Task: estimate the DFT (r2SCAN) result for the (B_Nb + Nb_B) defect complex in Nb3B3C (Cmcm, No. 63) (charge: 0).
Answer: formation energy of a pair of neighbouring anti-site defects 9.99 eV

Task: estimate the r²SCAN+rVV10 result for the (Ga_Ge + Ge_Ga) defect complex in GaBa2GeN (P21/m, No. 11) (charge: 0).
Answer: formation energy of a pair of neighbouring anti-site defects 0.67 eV

Q: What does DFT (r2SCAN) give for the (Si_Ti + Ti_Si) defect complex in C54 TiSi2 (charge: 0)?
A: The formation energy of a pair of neighbouring anti-site defects is 4.02 eV.

Task: estimate the DFT (r2SCAN) result for O and Se on each other's sites in SrSeO4 (P21/c) (charge: 0) (remark: ends as another defect, in which an exchanged atom lies far from the site that it was given).
Answer: formation energy of a pair of neighbouring anti-site defects 6.45 eV

Task: estimate the r²SCAN+rVV10 result for the (O_Te + Te_O) defect complex in beta-TeO2 (Pbca, No. 61) (charge: 0) (remark: ends as another defect, in which an exchanged atom lies far from the site that it was given).
Answer: formation energy of a pair of neighbouring anti-site defects 8.89 eV

Q: What does DFT (r2SCAN) give for the (Y_Zn + Zn_Y) defect complex in Zn23Y6P (Fm-3m, No. 225) (charge: 0)?
A: The formation energy of a pair of neighbouring anti-site defects is 2.80 eV.

Task: estimate the r²SCAN+rVV10 result for Be and Hg on each other's sites in HgBeTe2 (I-42d) (charge: 0).
Answer: formation energy of a pair of neighbouring anti-site defects 0.52 eV

Task: estimate the r²SCAN+rVV10 result for the (S_Sb + Sb_S) defect complex in orthorhombic Sb2S3 (charge: 0).
Answer: formation energy of a pair of neighbouring anti-site defects 2.57 eV

Q: What does DFT (r2SCAN) give for Ge and Si on each other's sites in Be2GeSiP4 (I-4) (charge: 0)?
A: The formation energy of a pair of neighbouring anti-site defects is 0.01 eV.

Task: estimate the DFT (r2SCAN) result for the (Cd_Pr + Pr_Cd) defect complex in Cd2Pr (P6/mmm, No. 191) (charge: 0).
Answer: formation energy of a pair of neighbouring anti-site defects 1.74 eV

Task: estimate the DFT (r2SCAN) result for Cr and Ta on each other's sites in Mg2CrTaN4 (P2/m) (charge: 0).
Answer: formation energy of a pair of neighbouring anti-site defects -0.25 eV

Task: estimate the r²SCAN+rVV10 result for Bi and S on each other's sites in BiS2 (C2/m) (charge: 0) (remark: ends as another defect, in which an exchanged atom lies far from the site that it was given).
Answer: formation energy of a pair of neighbouring anti-site defects 2.34 eV

Q: What does DFT (r2SCAN) give for the (H_O + O_H) defect complex in NdHO (P4/nmm, No. 129) (charge: 0)?
A: The formation energy of a pair of neighbouring anti-site defects is 0.27 eV.